DFT results

| Formula | Symmetry | Case | Method | Remark | Result | experimental value |
|---|---|---|---|---|---|---|
| Rb₄NaAgLi₂Te₄ | #121 | - | DFT-r2SCAN | doubtful | direction-averaged hole mass mh (harmonic mean) 0.894 m₀ | - |
| AgCoIrF₆ | #163 | - | r²SCAN+U | - | average volume per atom 14 Å^3/atom | - |
| Co₂Ni₅Pt₅ | #12 | - | DFT-r2SCAN | - | second-order elastic constant C11 330 GPa; second-order elastic constant C12 201 GPa; second-order elastic constant C13 176 GPa; second-order elastic constant C22 300 GPa; second-order elastic constant C23 189 GPa; second-order elastic constant C33 323 GPa | - |
| Cu(001)/SnO₂(100) | - | - | r²SCAN+rVV10 with HSE06 band edges | - | ΦBn -0.61 eV | Cu on SnO2: Schottky barrier for electrons 0.47 eV (298 K, photoresponse) |
| In₂GeSe | #122 | p-type conduction | r²SCAN+SOC | The undoped crystal's own electrons and holes change the coefficient by 10 μV/K or more up to 10¹⁸ per cm³ at 300 K, up to 10¹⁹ at 600 K and up to 10²⁰ at 900 K, and the second set's often at heavier doping and lower temperature too. Those values, of which some even have their sign reversed, hang on the gap, and on giving electrons and holes the same relaxation time. r2SCAN usually makes a gap too narrow. HSE06 gives these bands a gap of 0.43 eV | thermopower S with 1e+18 carriers/cm³ at 900 K -80 uV/K; thermopower S with 1e+19 carriers/cm³ at 900 K 39 uV/K; thermopower S with 1e+20 carriers/cm³ at 900 K 303 uV/K; thermopower S with 1e+21 carriers/cm³ at 900 K 148 uV/K | - |
| In₂MoO₄(TeO₃)₂ | #14 | Te antisite on the In site (TeIn), site 4e at 0.18 0.74 0.13 | r²SCAN+rVV10 with HSE06 band edges | further charges may be stable | ZPL energy for electron capture by the +3 charge state 2.06 eV; lattice reorganization energy λ (e⁻ capture, initial q = +3) 1.05 eV; ⟨ħω⟩ (e⁻ capture, initial q = +3) 48 meV; lower-bound estimate of the Huang–Rhys parameter S for electron trapping in charge state +3 22.1; classical ΔEb for nonradiative electron capture at charge +3 0.24 eV; peak emission energy Eem for electron capture at charge +3 (if radiative) 1.01 eV | - |
| ScNiRuSn | #216 | 119Sn Mössbauer spectroscopy | DFT-r2SCAN | - | Sn isomer shift relative to CaSnO₃ or SnO₂ 1.27 mm/s; Mössbauer quadrupole splitting of tin 0.00 mm/s | - |
| KScO₂ | #166 | - | DFT-r2SCAN | - | calculated minimum direct band gap 4.66 eV | - |
| ZnAl₁₀O₁₆ | #160 | electron carriers | r²SCAN+SOC | - | thermopower S with 1e+18 carriers/cm³ at 900 K -522 uV/K; thermopower S with 1e+19 carriers/cm³ at 900 K -326 uV/K; thermopower S with 1e+20 carriers/cm³ at 900 K -146 uV/K | - |
| KIn₅S₈ | #12 | - | DFT-r2SCAN | - | average Bader charge of K 0.86 e; average Bader charge of In 1.42 e; average Bader charge of S -1.00 e | - |
| C₄H₁₆Ga₂MnN₄S₄ | #15 | (001) slab, a half layer of S termination above 2 H | r²SCAN+rVV10 | - | mean surface energy γ 0.52 J/m2; energy of filled surface states above the top of the valence band 0.11 eV; mean tensile surface stress τ (in-plane average) 0.0 N/m | - |
| Y₃FeNi | #12 | - | DFT-r2SCAN | - | shear modulus of elasticity 21 GPa; Young modulus 55 GPa | - |
| CsI₂Br (cesium bromodiiodide) | #62 | at 300 K | r²SCAN+rVV10 | - | lattice contribution to the thermal conductivity along a within one grain of size 100 nm 0.32 W/m·K; grain-interior phonon thermal conductivity parallel to b at 100 nm grain size 0.29 W/m·K; c-axis lattice thermal conductivity of a single 100 nm grain 0.30 W/m·K | - |
| Fe₃GaAl₂ | #47 | - | DFT-r2SCAN | - | heat of formation -0.2 eV atom⁻¹ | - |
| CaMg₂Pd₂Ge₂ | #166 | - | DFT-r2SCAN | - | magnitude of the Mg quadrupole coupling constant 3.60 MHz; frequency of the uppermost Mg NQR line 1.08 MHz; Vzz at the Pd nucleus 3.42 ×10²¹ V/m²; electric field gradient asymmetry η at the palladium nucleus 0.00; magnitude of the Pd quadrupole coupling constant 54.6 MHz; frequency of the uppermost Pd NQR line 16.4 MHz | - |
| LiLaTe₂ | #156 | on the lattice of LiYTe2 | LDA (VWN) | - | calculated smallest valence-to-conduction band gap at the same k-point 1.431 eV | - |
| Li₂Tl₂STe₂Se | #5 | - | r²SCAN+D4 | doubtful: it includes the strain energy of another functional's geometry | heat of formation -0.6 eV atom⁻¹ | - |
| BeSiS₃ | #132 | - | DFT-r2SCAN | - | shear modulus of elasticity 36 GPa; Young modulus 90 GPa | - |
| Pb3CdS4 | R-3m | - | DFT-r2SCAN | - | heat of formation -0.7 eV atom⁻¹ | - |
| Ce₃O₄Br | #63 | - | r²SCAN+U shifted to the HSE06 gap | - | direct-transition absorption onset at α = 1 × 10⁴ cm⁻¹ 3.22 eV; calculated energy difference ΔE (absorption onset minus band gap) 0.37 eV; direct-transition absorption onset at α = 10 × 10⁴ cm⁻¹ 6.49 eV; α_dir(589 nm) 0.00 per μm; ideal solar cell efficiency η (thickness L = 0.5 μm, direct absorption) 3.0 % | - |
| amorphous Mo-Al-Y-Zr (23 at.% Al, 20 at.% Y and 17 at.% Zr, balance Mo) | - | - | DFT-r2SCAN | a learned potential made the glass; not converged | thermoelectric power at 300 K 2.6 uV/K | - |
| K2PbTa2O7 | I4/mmm | - | DD-RSH-CAM | - | calculated smallest valence-to-conduction band gap at the same k-point 5.704 eV | - |
| Cu₃POSe₃ | #8 | - | DFT-r2SCAN | - | energy above the convex hull 122 meV/atom; crystal binding energy relative to isolated atoms 3.60 eV atom⁻¹; volumetric mass density 5.22 g/cc | - |
| MgMnSnF₆ | #149 | - | DFT-HSE06 | - | magnitude of the largest Mn magnetic moment within atomic spheres 4.27 μ_B | - |